Simulation summary

AlSc$_3$N$_2$ (P6$_3$/mmc, hexagonal) by phonons alone in r2SCAN, at 300 K -> mean free path of electrons at 300 K in r2SCAN, with any correction for spin-orbit coupling 6.3 nm, phonon-limited resistivity at 300 K 30.07 μΩ cm
YPb2 (Cmcm) by the Boltzmann equation for a metal (on r2SCAN's electron-phonon coupling, with PBEsol's spin-orbit correction) -> mean free path of electrons at 300 K in r2SCAN, with any correction for spin-orbit coupling 3.0 nm, phonon-limited resistivity at 300 K 65.79 μΩ cm, resistivity at 300 K of a square wire 8 nm wide in r2SCAN, with any correction for spin-orbit coupling 69.8 μΩ cm, Drude lifetime of the electrons at 300 K in r2SCAN, with any correction for spin-orbit coupling 4.2 fs, ratio of the highest to the lowest resistivity by direction in r2SCAN, with any correction for spin-orbit coupling 1.55, phonon-limited resistivity at 300 K along the best direction in r2SCAN, with any correction for spin-orbit coupling 53.04 μΩ cm
scandium monoxide (Pmmn, orthorhombic) by phonons alone in r2SCAN, at 300 K -> mean free path of electrons at 300 K in r2SCAN, with any correction for spin-orbit coupling 8.7 nm, phonon-limited resistivity at 300 K in r2SCAN, with any correction for spin-orbit coupling 41.00 μΩ cm
Au$_3$Ag$_2$ (P4/m, tetragonal) by the Boltzmann equation for a metal (on r2SCAN's electron-phonon coupling, with PBEsol's spin-orbit correction) -> mean free path of electrons at 300 K in r2SCAN, with any correction for spin-orbit coupling 28.9 nm, phonon-limited resistivity at 300 K in r2SCAN, with any correction for spin-orbit coupling 4.07 μΩ cm, resistivity at 300 K of a square wire 8 nm wide in r2SCAN, with any correction for spin-orbit coupling 16.5 μΩ cm, Drude lifetime of the electrons at 300 K 22.0 fs, ratio of the highest to the lowest resistivity by direction in r2SCAN, with any correction for spin-orbit coupling 1.01, phonon-limited resistivity at 300 K along the best direction in r2SCAN, with any correction for spin-orbit coupling 4.06 μΩ cm
In$_2$PtBa (Cmcm, orthorhombic) by the Boltzmann equation for a metal (on r2SCAN's electron-phonon coupling, with PBEsol's spin-orbit correction) -> mean free path of electrons at 300 K in r2SCAN, with any correction for spin-orbit coupling 7.5 nm, phonon-limited resistivity at 300 K 33.43 μΩ cm, resistivity at 300 K of a square wire 8 nm wide in r2SCAN, with any correction for spin-orbit coupling 52.5 μΩ cm, Drude lifetime of the electrons at 300 K in r2SCAN, with any correction for spin-orbit coupling 11.5 fs, ratio of the highest to the lowest resistivity by direction in r2SCAN, with any correction for spin-orbit coupling 1.39, phonon-limited resistivity at 300 K along the best direction in r2SCAN, with any correction for spin-orbit coupling 29.12 μΩ cm
IrSi2 (Fm-3m) by the Boltzmann equation for a metal (on r2SCAN's electron-phonon coupling, with PBEsol's spin-orbit correction) -> mean free path of electrons at 300 K in r2SCAN, with any correction for spin-orbit coupling 6.5 nm, phonon-limited resistivity at 300 K 18.08 μΩ cm, resistivity at 300 K of a square wire 8 nm wide in r2SCAN, with any correction for spin-orbit coupling 28.9 μΩ cm, Drude lifetime of the electrons at 300 K in r2SCAN, with any correction for spin-orbit coupling 6.9 fs, ratio of the highest to the lowest resistivity by direction in r2SCAN, with any correction for spin-orbit coupling 1.00, phonon-limited resistivity at 300 K along the best direction in r2SCAN, with any correction for spin-orbit coupling 18.08 μΩ cm